{"compound": "hexagonal Ti₂Nb₇WTe₄Se₁₂", "space_group": "P6̄m2, #187", "system": "double counting: fixed, kelvin: 600", "method": "PBEsol+DMFT at 600 K with a fixed double counting, paramagnetic", "paramagnet's gap by DMFT [eV]": 0.0, "mass enhancement by DMFT": 2.70, "electronic heat capacity coefficient γ by DMFT, per formula unit [mJ/(mol K²)]": 160.4, "paramagnet's largest lasting local moment along one axis by DMFT [μB]": 1.00, "largest instantaneous local moment along one axis by DMFT [μB]": 1.72}
{"compound": "rhombohedral Ga₇Te₁₀", "space_group": "R32, #155", "method": "HSE06", "calculated band gap [eV]": 1.6}
{"compound": "orthorhombic Zr₂PtZn", "space_group": "Amm2, #38", "method": "r2SCAN", "permittivity at 633 nm (ε1)": -4.9, "permittivity at 633 nm (ε2)": 22}
{"compound": "monoclinic InGa₂SbAs₂", "space_group": "Cm, #8", "method": "r2SCAN", "remark": "doubtful: the gap is so narrow that the bands may be inverted", "hole mass (harmonic mean over directions) [m_e]": 0.050}
{"compound": "rhombohedral K₄CdBr₆", "space_group": "R3̄c, #167", "method": "r²SCAN and r²SCAN+rVV10", "highest polar longitudinal frequency [cm-1]": 183}
{"compound": "orthorhombic Cs₂AgBaCl₅", "space_group": "Cmc2₁, #36", "method": "r²SCAN+rVV10", "mean electron mass [electron masses]": 0.49}
{"compound": "monoclinic YZrCo", "space_group": "P2₁/m, #11", "method": "r2SCAN", "energy of formation [eV per atom]": -0.1}
{"compound": "rhombohedral BaAg₆F₁₂(101̄1) surface", "space_group": "R3̄m, #166", "system": "outermost layer a half layer of BaF₂, subsurface F", "method": "r2SCAN", "outer atoms move out from slab middle (F) [Å]": -0.11, "outer atoms move out from slab middle (Ba) [Å]": -0.43}